DFT results

When a Sc_Al center in AlCo₂Si₂ in P3̄m1, trigonal (on 1 of 9 sublattice sites) is calculated with SCAN+rVV10, the electronic density of states near the Fermi level (within about 0.4 eV) is 0.334 states/eV per atom.

When BaPd2GaAl in P4/nmm is calculated with r²SCAN, the E_form is -0.7 eV/atom.